At the PBEsol level, tetragonal TiNbWAl (#99) shows a directionally averaged resistivity–mean free path product of 21.74 10⁻¹⁶ Ω m², a product of resistivity and electron mean free path in the ab plane of 19.54 10⁻¹⁶ Ω m², a ρλ product along [001] of 28.04 10⁻¹⁶ Ω m², a Poisson's ratio (Voigt–Reuss–Hill average) of 0.306, a longitudinal wave velocity of the polycrystalline aggregate of 5.484 km s⁻¹ and a v_t (polycrystal) of 2.898 km s⁻¹.
According to r2SCAN, monoclinic Li₄GaRuO₆ (#5) has a volume of 9 Å³/atom.
At the r2SCAN level, tetragonal Ca₂Pd₄SnSi₃ (#115) shows a Ca 3d partial density of states at the Fermi level per eV per Ca atom of 0.35, a Pd 4d partial density of states at the Fermi level per eV per Pd atom of 0.25, a Sn 5s partial density of states at the Fermi level per eV per Sn atom of 0.070, a Sn 5p partial density of states at the Fermi level per eV per Sn atom of 0.33 and a Si 3p partial density of states at the Fermi level per eV per Si atom of 0.51.
At the r2SCAN level, AcCoSi (P213) (remark: the crystal is unstable) shows an energy released on reaction with solid Cu of 0.25 eV per Cu atom.
According to r2SCAN+rVV10 shifted to the HSE06 gap, orthorhombic KAu₂SbS₄ (#23) has a refractive index along the a axis at 589 nm of 2.92, a real part of the refractive index for E ∥ b at 589 nm of 2.86 and a c-axis refractive index at 589 nm of 2.61.
According to r2SCAN shifted to the HSE06 gap, hexagonal LiAgC₂ (#187) has a computed excess of the optical onset over the energy gap of 1.06 eV, a direct-transition absorption onset at α = 10 × 10⁴ cm⁻¹ of 3.35 eV, a coefficient of direct absorption for 589 nm light of 0.00 per μm and an ideal PCE at 0.5 μm absorber thickness (direct transitions only) of 1.4 %.
At the r2SCAN+rVV10 with HSE06 band edges level, the aluminum vacancy in tetragonal ordered AlSb₀.₅As₀.₅ (#115) (growth conditions most conducive to defect formation) (remark: further charges may be stable) shows a formation energy in the +1 charge state with the Fermi level at the valence band maximum of 2.47 eV, a formation energy in the 0 charge state with the Fermi level at the valence band maximum of 2.58 eV, a formation energy in the -1 charge state with the Fermi level at the valence band maximum of 2.95 eV, a formation energy in the -2 charge state with the Fermi level at the valence band maximum of 3.93 eV and a formation energy in the -3 charge state with the Fermi level at the valence band maximum of 5.40 eV.
According to r2SCAN, monoclinic Ti₄Rh₂In₅ (#10) has a density of states at the Fermi energy of 0.38 per eV per atom.
At the r2SCAN+rVV10 level, tetragonal Ba₂Sr₄Sb₃O₂ (#139) shows a volume of 31 Å³/atom.
At the r2SCAN level, double perovskite Gd₂MgIrO₆ shows a Pugh's ductility index (B/G) of 2.50, a compressional wave velocity of 5.56 km s⁻¹, a S-wave velocity V_S of 2.84 km s⁻¹, a mean sound velocity v_m of 3.18 km s⁻¹, a Debye temperature θ_D of 417 K and a κ_L,min of 1.2 W/m·K.
According to r2SCAN+rVV10, rhombohedral CdSnAsP(101̄1) (#160) (terminated by a half layer of Cd over As) has an electron work function of 4.8 eV.
According to r2SCAN, orthorhombic Mg₂Zn₅Ga₃ (#72) has a real relative permittivity (n² − k²) at 633 nm of -12 and an ε_2 at 633 nm of 35.
At the HSE12s level, trigonal TlGeSbBr₆ (#149) shows a volume of 37 Å³/atom.
At the r2SCAN+rVV10 level, orthorhombic SrBi₅ (#65) shows a nearest-neighbour Bi–Bi distance of 3.35 Å and a distance between the nearest strontium and bismuth atoms of 3.41 Å.
At the r2SCAN+rVV10 shifted to the HSE06 gap level, orthorhombic La₃BiS₆ (#36) shows a computed excess of the optical onset over the energy gap of 0.33 eV, a direct-transition absorption onset at α = 10 × 10⁴ cm⁻¹ of 2.74 eV, a coefficient of direct absorption for 589 nm light of 0.00 per μm and an ideal PCE at 0.5 μm absorber thickness (direct transitions only) of 9.7 %.
At the phonons alone in r2SCAN, at 300 K level, rhombohedral Hf₂TiB₄N (#166) shows an electron λ_mfp (300 K, r2SCAN) of 13.9 nm.